{"compound": "PtSe", "space_group": "R3m", "system": "+1% biaxial strain parallel to (0001)", "method": "PBEsol", "lowest Γ-point phonon frequency excluding acoustic modes (imaginary reported as negative) [1/cm]": 78.65}
{"compound": "LiTlNpBr₅", "space_group": "C2/c", "system": "237Np Mössbauer spectrum", "method": "r2SCAN", "Np isomer shift relative to NpAl₂ [mm/s]": 29}
{"compound": "pyroxmangite (MnSiO3)", "space_group": "P-1", "method": "r2SCAN+U", "bulk modulus [GPa]": 99, "experiment": "MnSiO3 (clinopyroxene P21/c): bulk modulus 102 GPa"}
{"compound": "purple plague (AuAl₂)", "method": "PBEsol", "density of states within about 0.4 eV of the Fermi energy [states/eV per atom]": 0.299}
{"compound": "Y₂MgInC", "space_group": "P4/mmm", "method": "r2SCAN", "minimum Mg–C interatomic distance [Å]": 2.21, "minimum Y–C interatomic distance [Å]": 2.48, "minimum Y–In interatomic distance [Å]": 3.32}
{"compound": "stillwellite-type LaBSiO₅", "space_group": "P3₁", "system": "neutral copper interstitial defect, 24-site supercell", "method": "optPBE-vdW", "net magnetic moment of the simulation cell (spin only) [Bohr magnetons]": 1, "largest on-site spin moment [Bohr magnetons]": 0.207}
{"compound": "half-Heusler ScPtSb", "method": "r2SCAN", "remark": "signs depend on the cell's orientation", "EO coefficient r41 [pm/V]": 5.82}
{"compound": "amorphous Si₀.₉₅P₀.₀₅O₂.₀₂", "method": "r2SCAN with HSE06's shift", "remark": "a learned potential made the glass", "calculated optical band gap E_g from the Tauc plot [eV]": 7.590, "refractive index at a wavelength of 633 nm": 1.464}
{"compound": "BaFeN₃", "space_group": "Cmcm", "method": "PBEsol", "E_f [eV/atom]": -0.46}
{"compound": "Mn₂SnO₄", "space_group": "Pbam", "method": "r2SCAN+U", "energy offset ΔE to the next same-spin valence band [eV]": 0.00}
{"compound": "Zr₃O", "space_group": "R3̄c", "method": "HISS", "density of states within about 0.2 eV of the Fermi energy [states/eV per atom]": 0.233}
{"compound": "Zr₄O₅N₂", "space_group": "P1", "method": "r2SCAN", "electron m* at 11° relative to [11̄1̄] [m0]": 0.82, "effective mass of electrons (22° from the normal to the a–c plane) [m0]": 0.91, "electron m* at 8° relative to [101] [m0]": 1.4}
{"compound": "Y₂NiPd", "space_group": "P2₁/m", "method": "r2SCAN", "Y 4d partial density of states at the Fermi level per eV per Y atom": 0.87, "Ni 3d partial density of states at the Fermi level per eV per Ni atom": 0.30, "Pd 4d partial density of states at the Fermi level per eV per Pd atom": 0.11}
{"compound": "Ti₂Pt₂In", "space_group": "P4₂/mnm", "method": "r2SCAN", "⟨V_Bader⟩(Ti) [Å³]": 10.0, "⟨V_Bader⟩(Pt) [Å³]": 22.8, "⟨V_Bader⟩(In) [Å³]": 20.0}
{"compound": "NaTl3Cu4Te2O12", "space_group": "C2/m", "method": "r2SCAN+U", "magnitude of m_s(Cu) with SOC [Bohr magnetons]": 0.68}
{"compound": "YNb2Si2", "space_group": "I4/mmm", "method": "r2SCAN", "N(E_F) [per eV per atom]": 0.33}
{"compound": "NdIrInAl₃Ga", "space_group": "Fmmm", "method": "PBEsol", "remark": "not the ground state", "crystal density [g/cc]": 7.495, "avg. NN distance r_NN [Å]": 2.693, "cell length a [Å]": 8.756, "lattice parameter b [Å]": 8.762, "cell parameter along the c axis [Å]": 13.91, "average distance from Ga to its 3 nearest neighbors [Å]": 2.606}
{"compound": "Tl(H2S)(SH)", "space_group": "P-1", "method": "r2SCAN+rVV10", "C24 [GPa]": 0.3, "C25 [GPa]": 2.2, "C26 [GPa]": -0.8, "C34 [GPa]": -0.3, "C35 [GPa]": 0.8, "C36 [GPa]": 0.2}
{"compound": "Ba₂TmInSe₅(010) surface", "space_group": "Cmc2₁", "system": "outermost layer Se, subsurface InSe, from the bulk band edges", "method": "HSE06", "remark": "4f levels left out", "CBM depth below vacuum [eV]": 4.17}
{"compound": "Ag₂In(100) surface", "space_group": "Pnma", "system": "d_slab = 11.9 Å", "method": "rev-vdW-DF2", "remark": "doubtful: it includes the strain energy of another functional's geometry", "γ_surf [J/m2]": 0.89}
{"compound": "KCuAlF₆", "space_group": "Pnma", "method": "r2SCAN+U", "hull distance [meV atom⁻¹]": 0.0, "crystal density [g/cc]": 3.55}
{"compound": "Ba₂IrNSe", "space_group": "P4/mmm", "method": "r2SCAN+rVV10", "imaginary dielectric function ε_2 (interband only) at 0.5 eV": 0.00, "imaginary dielectric function ε_2 (interband only) at 0.75 eV": 0.00, "imaginary dielectric function ε_2 (interband only) at 1 eV": 0.17, "imaginary dielectric function ε_2 (interband only) at 1.25 eV": 1.3, "imaginary dielectric function ε_2 (interband only) at 1.5 eV": 2.6, "imaginary dielectric function ε_2 (interband only) at 2 eV": 3.7}
{"compound": "Bi2MnPtO8", "space_group": "Cmmm", "method": "r2SCAN", "shear modulus of elasticity [GPa]": 61.6, "modulus of elasticity [GPa]": 165, "Poisson ratio": 0.34, "crystal density [g/cc]": 8.84, "bulk modulus B [GPa]": 167, "universal anisotropy": 2.9}
{"compound": "HfNI", "space_group": "R-3m", "method": "r2SCAN with spin–orbit coupling", "remark": "The undoped crystal's own electrons and holes change the coefficient by 10 μV/K or more up to 10¹⁸ per cm³ at 900 K, and the second set's often at heavier doping and lower temperature too. Those values hang on the gap, and on giving electrons and holes the same relaxation time. r2SCAN usually makes a gap too narrow. HSE06 gives these bands a gap of 1.32 eV", "carrier concentration n = p in the undoped material at 600 K [cm⁻³]": 3.1e+16, "carrier concentration n = p in the undoped material at 900 K [cm⁻³]": 8.1e+17}